platinum disulfide (PtS$_{2}$) (No. 166); r2SCAN + SOC (remark: The undoped crystal's own electrons and holes change the coefficient by 10 μV/K or more up to 10¹⁹ per cm³ at 900 K, and the second set's often at heavier doping and lower temperature too. Those values, of which some even have their sign reversed, hang on the gap, and on giving electrons and holes the same relaxation time. r2SCAN usually makes a gap too narrow. HSE06 gives these bands a gap of 1.55 eV); undoped conductivity over relaxation time (a, 600 K): 0.0019 ×10¹⁸ per Ω m s; undoped conductivity over relaxation time (a, 900 K): 0.084 ×10¹⁸ per Ω m s; undoped conductivity over relaxation time (c, 600 K): 0.0014 ×10¹⁸ per Ω m s; undoped conductivity over relaxation time (c, 900 K): 0.057 ×10¹⁸ per Ω m s
Li3 Nd1 Sb2 (No. 164); r2SCAN + SOC (remark: The undoped crystal's own electrons and holes change the coefficient by 10 μV/K or more up to 10¹⁹ per cm³ at 300 K, up to 10²⁰ at 600 K and up to 10²⁰ at 900 K, and the second set's often at heavier doping and lower temperature too. Those values, of which some even have their sign reversed, hang on the overlap, and on giving electrons and holes the same relaxation time. r2SCAN can close a real gap. In the DFT code and without spin-orbit coupling, HSE06 gives these bands a gap of 0.07 eV); undoped conductivity over relaxation time (a, 300 K): 5.7 ×10¹⁸ per Ω m s; undoped conductivity over relaxation time (a, 600 K): 8.6 ×10¹⁸ per Ω m s; undoped conductivity over relaxation time (a, 900 K): 13 ×10¹⁸ per Ω m s; undoped conductivity over relaxation time (c, 300 K): 10 ×10¹⁸ per Ω m s; undoped conductivity over relaxation time (c, 600 K): 13 ×10¹⁸ per Ω m s; undoped conductivity over relaxation time (c, 900 K): 16 ×10¹⁸ per Ω m s
Au1 Sc1 Sr1 Te3 (No. 11); HSE06 + SOC; undoped conductivity over relaxation time (best conducting, 300 K): 3e-05 ×10¹⁸ per Ω m s; undoped conductivity over relaxation time (best conducting, 600 K): 0.021 ×10¹⁸ per Ω m s; undoped conductivity over relaxation time (best conducting, 900 K): 0.23 ×10¹⁸ per Ω m s; undoped conductivity over relaxation time (second, 300 K): 1.7e-05 ×10¹⁸ per Ω m s; undoped conductivity over relaxation time (second, 600 K): 0.012 ×10¹⁸ per Ω m s; undoped conductivity over relaxation time (second, 900 K): 0.15 ×10¹⁸ per Ω m s
HgGeTe (P3m1); HSE06 + SOC; undoped conductivity over relaxation time (300 K): 310 ×10¹⁸ per Ω m s; undoped conductivity over relaxation time (600 K): 310 ×10¹⁸ per Ω m s; undoped conductivity over relaxation time (900 K): 310 ×10¹⁸ per Ω m s
Al2 Sb2 Sr1 (No. 166); HSE06 + SOC; undoped conductivity over relaxation time (300 K): 0.0076 ×10¹⁸ per Ω m s; undoped conductivity over relaxation time (600 K): 0.32 ×10¹⁸ per Ω m s; undoped conductivity over relaxation time (900 K): 1.4 ×10¹⁸ per Ω m s
C1 Rh3 Sc1 (No. 221); HSE06 + SOC; undoped conductivity over relaxation time (300 K): 7.5 ×10¹⁸ per Ω m s; undoped conductivity over relaxation time (600 K): 12 ×10¹⁸ per Ω m s; undoped conductivity over relaxation time (900 K): 20 ×10¹⁸ per Ω m s
tantalum phosphide (TaP) (No. 109); r2SCAN + SOC (remark: The undoped crystal's own electrons and holes change the coefficient by 10 μV/K or more up to 10²⁰ per cm³ at 300 K, up to 10²⁰ at 600 K and up to 10²¹ at 900 K, and the second set's often at heavier doping and lower temperature too. Those values, of which some even have their sign reversed, hang on the overlap, and on giving electrons and holes the same relaxation time. r2SCAN can close a real gap. HSE06 gives these bands no gap); undoped conductivity over relaxation time (a, 300 K): 23 ×10¹⁸ per Ω m s; undoped conductivity over relaxation time (a, 600 K): 37 ×10¹⁸ per Ω m s; undoped conductivity over relaxation time (a, 900 K): 53 ×10¹⁸ per Ω m s; undoped conductivity over relaxation time (c, 300 K): 6.5 ×10¹⁸ per Ω m s; undoped conductivity over relaxation time (c, 600 K): 13 ×10¹⁸ per Ω m s; undoped conductivity over relaxation time (c, 900 K): 20 ×10¹⁸ per Ω m s
AgInP2Se6 (P-31c); r2SCAN + SOC (remark: The undoped crystal's own electrons and holes change the coefficient by 10 μV/K or more up to 10¹⁹ per cm³ at 900 K, and the second set's often at heavier doping and lower temperature too. Those values hang on the gap, and on giving electrons and holes the same relaxation time. r2SCAN usually makes a gap too narrow. HSE06 gives these bands a gap of 1.42 eV); undoped conductivity over relaxation time (600 K): 0.0011 ×10¹⁸ per Ω m s; undoped conductivity over relaxation time (900 K): 0.038 ×10¹⁸ per Ω m s
platinum sesquisulfide (Pt$_{2}$S$_{3}$) (No. 166); HSE06 + SOC; undoped conductivity over relaxation time (a, 300 K): 290 ×10¹⁸ per Ω m s; undoped conductivity over relaxation time (a, 600 K): 290 ×10¹⁸ per Ω m s; undoped conductivity over relaxation time (a, 900 K): 290 ×10¹⁸ per Ω m s
Ge1 O1 Sr3 (No. 74); HSE06 + SOC; undoped conductivity over relaxation time (300 K): 1.6e-05 ×10¹⁸ per Ω m s; undoped conductivity over relaxation time (600 K): 0.013 ×10¹⁸ per Ω m s; undoped conductivity over relaxation time (900 K): 0.16 ×10¹⁸ per Ω m s
Cl2 Ge3 La3 (No. 12); HSE06 + SOC; undoped conductivity over relaxation time (300 K): 86 ×10¹⁸ per Ω m s; undoped conductivity over relaxation time (600 K): 86 ×10¹⁸ per Ω m s; undoped conductivity over relaxation time (900 K): 85 ×10¹⁸ per Ω m s
cadmium oxide (CdO) (No. 221); HSE06 + SOC; undoped conductivity over relaxation time (300 K): 8.5 ×10¹⁸ per Ω m s; undoped conductivity over relaxation time (600 K): 12 ×10¹⁸ per Ω m s; undoped conductivity over relaxation time (900 K): 15 ×10¹⁸ per Ω m s
Se4 Te2 W3 (No. 187); HSE06 + SOC; undoped conductivity over relaxation time (600 K): 0.0038 ×10¹⁸ per Ω m s; undoped conductivity over relaxation time (900 K): 0.074 ×10¹⁸ per Ω m s
Li2CuAs (P63/mmc); HSE06 + SOC; undoped conductivity over relaxation time (300 K): 40 ×10¹⁸ per Ω m s; undoped conductivity over relaxation time (600 K): 44 ×10¹⁸ per Ω m s; undoped conductivity over relaxation time (900 K): 50 ×10¹⁸ per Ω m s
As4 Ba2 Ca1 Ga2 (No. 12); r2SCAN + SOC (remark: The undoped crystal's own electrons and holes change the coefficient by 10 μV/K or more up to 10¹⁸ per cm³ at 300 K, up to 10²⁰ at 600 K and up to 10²⁰ at 900 K, and the second set's often at heavier doping and lower temperature too. Those values, of which some even have their sign reversed, hang on the gap, and on giving electrons and holes the same relaxation time. r2SCAN usually makes a gap too narrow. HSE06 gives these bands a gap of 0.52 eV); undoped conductivity over relaxation time (best conducting, 300 K): 0.10 ×10¹⁸ per Ω m s; undoped conductivity over relaxation time (best conducting, 600 K): 2.4 ×10¹⁸ per Ω m s; undoped conductivity over relaxation time (best conducting, 900 K): 9.1 ×10¹⁸ per Ω m s; undoped conductivity over relaxation time (second, 300 K): 0.046 ×10¹⁸ per Ω m s; undoped conductivity over relaxation time (second, 600 K): 0.93 ×10¹⁸ per Ω m s; undoped conductivity over relaxation time (second, 900 K): 2.9 ×10¹⁸ per Ω m s
Ba2 Ca1 Sr1 Te4 (No. 10); HSE06 + SOC; undoped conductivity over relaxation time (best conducting, 900 K): 3.9e-05 ×10¹⁸ per Ω m s; undoped conductivity over relaxation time (second, 900 K): 3.7e-05 ×10¹⁸ per Ω m s; undoped conductivity over relaxation time (third, 900 K): 3.7e-05 ×10¹⁸ per Ω m s
layered lithium niobite; r2SCAN + SOC; undoped conductivity over relaxation time (900 K): 0.00015 ×10¹⁸ per Ω m s
4H-tin disulfide (No. 186); r2SCAN + SOC; undoped conductivity over relaxation time (a, 900 K): 0.0015 ×10¹⁸ per Ω m s; undoped conductivity over relaxation time (c, 900 K): 0.0010 ×10¹⁸ per Ω m s
Sn2SeS3 (Cm); HSE06 + SOC; undoped conductivity over relaxation time (900 K): 0.00029 ×10¹⁸ per Ω m s
scandium(III) telluride (Sc$_{2}$Te$_{3}$) (No. 70); HSE06 + SOC; undoped conductivity over relaxation time (a, 300 K): 0.014 ×10¹⁸ per Ω m s; undoped conductivity over relaxation time (a, 600 K): 0.48 ×10¹⁸ per Ω m s; undoped conductivity over relaxation time (a, 900 K): 1.9 ×10¹⁸ per Ω m s; undoped conductivity over relaxation time (b, 300 K): 0.014 ×10¹⁸ per Ω m s; undoped conductivity over relaxation time (b, 600 K): 0.47 ×10¹⁸ per Ω m s; undoped conductivity over relaxation time (b, 900 K): 1.9 ×10¹⁸ per Ω m s
perovskite strontium germanate; r2SCAN + SOC (remark: The undoped crystal's own electrons and holes change the coefficient by 10 μV/K or more up to 10¹⁹ per cm³ at 900 K, and the second set's often at heavier doping and lower temperature too. Those values hang on the gap, and on giving electrons and holes the same relaxation time. r2SCAN usually makes a gap too narrow. HSE06 gives these bands a gap of 2.01 eV); undoped conductivity over relaxation time (600 K): 0.0011 ×10¹⁸ per Ω m s; undoped conductivity over relaxation time (900 K): 0.041 ×10¹⁸ per Ω m s
CaZnSi (P63/mmc); HSE06 + SOC; undoped conductivity over relaxation time (a, 300 K): 25 ×10¹⁸ per Ω m s; undoped conductivity over relaxation time (a, 600 K): 32 ×10¹⁸ per Ω m s; undoped conductivity over relaxation time (a, 900 K): 41 ×10¹⁸ per Ω m s; undoped conductivity over relaxation time (c, 300 K): 15 ×10¹⁸ per Ω m s; undoped conductivity over relaxation time (c, 600 K): 18 ×10¹⁸ per Ω m s; undoped conductivity over relaxation time (c, 900 K): 22 ×10¹⁸ per Ω m s
Ca1 Cu1 S2 Sc1 Se1 (No. 63); HSE06 + SOC; undoped conductivity over relaxation time (a, 900 K): 0.00048 ×10¹⁸ per Ω m s; undoped conductivity over relaxation time (b, 900 K): 7.1e-05 ×10¹⁸ per Ω m s; undoped conductivity over relaxation time (c, 900 K): 0.00023 ×10¹⁸ per Ω m s
Cu1 O6 Y3 (No. 2); r2SCAN + SOC (remark: The undoped crystal's own electrons and holes change the coefficient by 10 μV/K or more up to 10¹⁸ per cm³ at 900 K, and the second set's often at heavier doping and lower temperature too. Those values hang on the gap, and on giving electrons and holes the same relaxation time. r2SCAN usually makes a gap too narrow. HSE06 gives these bands a gap of 2.26 eV); undoped conductivity over relaxation time (600 K): 0.00028 ×10¹⁸ per Ω m s; undoped conductivity over relaxation time (900 K): 0.016 ×10¹⁸ per Ω m s
Ba2 Bi2 Zn1 (No. 72); r2SCAN + SOC (remark: The undoped crystal's own electrons and holes change the coefficient by 10 μV/K or more up to 10²⁰ per cm³ at 300 K, up to 10²⁰ at 600 K and up to 10²⁰ at 900 K, and the second set's often at heavier doping and lower temperature too. Those values hang on the overlap, and on giving electrons and holes the same relaxation time. r2SCAN can close a real gap. HSE06 gives these bands no gap); undoped conductivity over relaxation time (c, 300 K): 5.9 ×10¹⁸ per Ω m s; undoped conductivity over relaxation time (c, 600 K): 8.9 ×10¹⁸ per Ω m s; undoped conductivity over relaxation time (c, 900 K): 13 ×10¹⁸ per Ω m s
Mg1 P1 Te3 (No. 12); HSE06 + SOC; undoped conductivity over relaxation time (best conducting, 900 K): 0.0022 ×10¹⁸ per Ω m s; undoped conductivity over relaxation time (second, 900 K): 0.0019 ×10¹⁸ per Ω m s; undoped conductivity over relaxation time (third, 900 K): 0.00054 ×10¹⁸ per Ω m s
Ag1 Ba1 S1 Sc1 Se2 (No. 63); HSE06 + SOC; undoped conductivity over relaxation time (a, 900 K): 0.00011 ×10¹⁸ per Ω m s; undoped conductivity over relaxation time (b, 900 K): 4.1e-05 ×10¹⁸ per Ω m s; undoped conductivity over relaxation time (c, 900 K): 3.8e-05 ×10¹⁸ per Ω m s
Ag2 Si1 Sn1 Te4 (No. 42); r2SCAN + SOC (remark: The undoped crystal's own electrons and holes change the coefficient by 10 μV/K or more up to 10¹⁸ per cm³ at 600 K and up to 10¹⁹ at 900 K, and the second set's often at heavier doping and lower temperature too. Those values, of which some even have their sign reversed, hang on the gap, and on giving electrons and holes the same relaxation time. r2SCAN usually makes a gap too narrow. HSE06 gives these bands a gap of 0.70 eV); undoped conductivity over relaxation time (a, 300 K): 0.00060 ×10¹⁸ per Ω m s; undoped conductivity over relaxation time (a, 600 K): 0.11 ×10¹⁸ per Ω m s; undoped conductivity over relaxation time (a, 900 K): 0.84 ×10¹⁸ per Ω m s; undoped conductivity over relaxation time (b, 300 K): 0.00029 ×10¹⁸ per Ω m s; undoped conductivity over relaxation time (b, 600 K): 0.062 ×10¹⁸ per Ω m s; undoped conductivity over relaxation time (b, 900 K): 0.53 ×10¹⁸ per Ω m s
Ag1 As1 Ga2 Se2 (No. 119); r2SCAN + SOC (remark: The undoped crystal's own electrons and holes change the coefficient by 10 μV/K or more up to 10¹⁹ per cm³ at 600 K and up to 10¹⁹ at 900 K, and the second set's often at heavier doping and lower temperature too. Those values, of which some even have their sign reversed, hang on the gap, and on giving electrons and holes the same relaxation time. r2SCAN usually makes a gap too narrow. HSE06 gives these bands a gap of 0.84 eV); undoped conductivity over relaxation time (300 K): 0.0014 ×10¹⁸ per Ω m s; undoped conductivity over relaxation time (600 K): 0.12 ×10¹⁸ per Ω m s; undoped conductivity over relaxation time (900 K): 0.69 ×10¹⁸ per Ω m s
Ir1 Nb1 S4 (No. 31); HSE06 + SOC; undoped conductivity over relaxation time (600 K): 0.0031 ×10¹⁸ per Ω m s; undoped conductivity over relaxation time (900 K): 0.077 ×10¹⁸ per Ω m s
monoclinic germanium phosphide; r2SCAN + SOC (remark: The undoped crystal's own electrons and holes change the coefficient by 10 μV/K or more up to 10¹⁹ per cm³ at 900 K, and the second set's often at heavier doping and lower temperature too. Those values hang on the gap, and on giving electrons and holes the same relaxation time. r2SCAN usually makes a gap too narrow. HSE06 gives these bands a gap of 1.10 eV); undoped conductivity over relaxation time (best conducting, 600 K): 0.0093 ×10¹⁸ per Ω m s; undoped conductivity over relaxation time (best conducting, 900 K): 0.19 ×10¹⁸ per Ω m s; undoped conductivity over relaxation time (second, 600 K): 0.0054 ×10¹⁸ per Ω m s; undoped conductivity over relaxation time (second, 900 K): 0.12 ×10¹⁸ per Ω m s; undoped conductivity over relaxation time (third, 600 K): 0.0042 ×10¹⁸ per Ω m s; undoped conductivity over relaxation time (third, 900 K): 0.076 ×10¹⁸ per Ω m s
Er1 Pd1 Sb1 (No. 216); hybrid DFT (HSE06); undoped conductivity over relaxation time (300 K): 0.0016 ×10¹⁸ per Ω m s; undoped conductivity over relaxation time (600 K): 0.25 ×10¹⁸ per Ω m s; undoped conductivity over relaxation time (900 K): 1.6 ×10¹⁸ per Ω m s